Simulation summary

Compound; Symmetry; Functional; Result
orthorhombic ScSn; Cmcm; LAK; "volume of the conventional unit cell 197.0 Å³; number of formula units Z 4; volume per atom 24.63 Å³"
half-Heusler TiPtSn; F-43m; r2SCANh; "volume of the conventional unit cell (Z = 4) 234.8 Å³; volume per atom 19.57 Å³"
hexagonal Sc₈Te; P6̄2m; PBE; "volume of the conventional unit cell 219.6 Å³; number of atoms in the cell 9"
Zn8I2O15; P-31m; r2SCAN; volume of the conventional unit cell (Z = 1) 266.0 Å³
tetragonal Y₄RuAg₃; P4/mmm; LDA; "volume of the conventional unit cell 168.6 Å³; number of formula units Z 1"
monoclinic Rb₂LaBiS₄; P2/m; r2SCAN+D4; "volume of the conventional unit cell 236.3 Å³; number of formula units Z 1; volume per atom 29.54 Å³"
monoclinic aluminium selenide (Al₂Se₃); Cc; HSE06; volume of the conventional unit cell (Z = 4) 506.4 Å³
rhombohedral ScNbN₂; R3̄m; r2SCAN; "volume of the conventional unit cell (hexagonal axes) 130.7 Å³; number of formula units Z 3; volume per atom 10.89 Å³"
Y8CuAl3; P63mc; r2SCAN; volume of the conventional unit cell (24 atoms) 632.4 Å³
orthorhombic CaYZn₁₀; Pmmm; r2SCAN; "volume of the conventional unit cell 201.2 Å³; number of formula units Z 1"
ZrTi3Si4; P21/m; PET-MAD-S 1.6 (machine-learned potential); volume of the conventional unit cell (16 atoms) 249.3 Å³
orthorhombic Ca₂₃ZnHf₄O₃₂; Amm2; r2SCAN0; volume of the conventional unit cell (120 atoms) 1702 Å³
rhombohedral LiUSe₂; R3̄m; HSE06; "volume of the conventional unit cell (hexagonal axes) 295.6 Å³; number of atoms in the cell 12"
cubic Hf₆Co₈Be₁₅; Fm3̄m; r2SCAN; volume of the conventional unit cell (116 atoms) 1300 Å³
cubic TmRu; Pm3̄m; r2SCAN; "volume of the conventional unit cell (Z = 1) 36.80 Å³; volume per atom 18.40 Å³"
cubic TiPH; F4̄3m; r2SCAN; volume of the conventional unit cell (Z = 4) 170.0 Å³